Crystal; Symmetry; Theory; Result
NaBa2Pt; P3m1, #156; r2SCAN+rVV10; "unit cell volume (Z = 1) 187.6 Å³; volume per atom 46.91 Å³"
Cd3S2Te; Cmc21, #36; DFT (PBEsol); unit-cell volume (Z = 4) 660.0 Å³
rock-salt tin(II) sulfide; -; r2SCAN+rVV10; unit cell volume (8 atoms) 193.0 Å³
V2WMo; Fm-3m; DFT (PBE); "volume of the conventional unit cell 233.5 Å³; number of formula units Z 4"
Mo4Pt; R-3m; DFT (r2SCAN); "unit cell volume (hexagonal axes) 234.2 Å³; number of formula units Z 3; volume per atom 15.61 Å³"
tetragonal silver thiogallate; -; MACE-MPA-0 (machine-learned potential); "cell volume 355.5 Å³; number of formula units Z 4"
Al4N2PAs; I-42m; hybrid DFT (HSE06); cell volume V (Z = 2) 242.6 Å³
Rb2PbBr6; Fm-3m, #225; r2SCAN+rVV10; "cell volume V 1225 Å³; number of formula units Z 4"
Ti2BeSi2; C2/m, #12; DFT (r2SCAN); cell volume V (Z = 4) 266.0 Å³
LiLaPbP2; Pmmm, #47; SevenNet-0 (machine-learned potential); "unit cell volume (5 atoms) 113.8 Å³; volume per atom 22.75 Å³"
Y2TeH4; R-3m, #166; DFT (PBEsol); unit-cell volume (hexagonal axes, Z = 3) 278.7 Å³
B1 aluminium phosphide; -; DFT (LDA); conventional cell volume (Z = 4) 125.4 Å³
Ca2WTeO8; I-4, #82; SevenNet-0 (machine-learned potential); cell volume V (24 atoms) 327.8 Å³
K2Hg(CN)4; Fd-3m; AM05; "unit cell volume 2174 Å³; number of atoms in the cell 88"
Bi2CrS4; P-1, #2; r2SCAN+rVV10; "volume of the unit cell (Z = 10) 1596 Å³; volume per atom 22.80 Å³"
BaNiCl6; R-3m, #166; PET-OMAD-S (machine-learned potential); "unit cell volume (hexagonal axes) 558.5 Å³; number of formula units Z 3; volume per atom 23.27 Å³"
pentaniobium trisilicide; I4/mcm, #140; MACE-MPA-0 (machine-learned potential); "volume of the conventional unit cell 516.0 Å³; number of formula units Z 4; volume per atom 16.13 Å³"
SnSiO4; P-3m1, #164; rigid-ion Morse (force field); "cell volume V 267.4 Å³; number of formula units Z 2"
ordered Hf0.5Ti1.5Cu; P4mm, #99; DFT (r2SCAN); "cell volume (6 atoms) 96.13 Å³; volume per atom 16.02 Å³"
LuAG (lutetium aluminum garnet); -; DFT (r2SCAN); unit cell volume (Z = 8) 1685 Å³
GeSi2Te5; C2/m, #12; r2SCAN+rVV10; unit-cell volume (32 atoms) 1030 Å³
Ag2ZnSiS2Te2; Fmm2, #42; DFT (r2SCAN); volume of the conventional unit cell (32 atoms) 806.3 Å³
CaLa6Sc; P4/mmm, #123; DFT (r2SCAN); "unit cell volume 299.5 Å³; number of formula units Z 1"
Ge4TeSe7; P3m1, #156; DFT (LDA); "unit cell volume 270.0 Å³; number of formula units Z 1"
Ac4O4BrCl3; I4mm, #107; DFT (PBEsol); "volume of the unit cell 509.6 Å³; number of formula units Z 2"
CuHg2GaTe2S2; P1, #1; PET-OMat-S (machine-learned potential); "unit cell volume 216.9 Å³; number of formula units Z 1; volume per atom 27.11 Å³"
Fe4BeB; I422, #97; DFT (r2SCAN); "cell volume V (12 atoms) 116.0 Å³; volume per atom 9.670 Å³"
Zr2SiN4; Fd-3m; MACE-MPA-0 (machine-learned potential); "cell volume V (56 atoms) 665.9 Å³; volume per atom 11.89 Å³"
HgZnS2; R3m; PET-OMAD-S (machine-learned potential); "cell volume (hexagonal axes) 265.1 Å³; number of formula units Z 3"
ZnPSeS2; C2/m, #12; HSE06+D3; "volume of the conventional unit cell 426.9 Å³; number of atoms in the cell 20"
Mg2Ta2Ru3Pt; P42/mcm; DFT (PBE); unit cell volume (Z = 2) 249.1 Å³
Li3Ba2TaN4; C2/c, #15; DFT (PBEsol); "volume of the unit cell 603.3 Å³; number of formula units Z 4"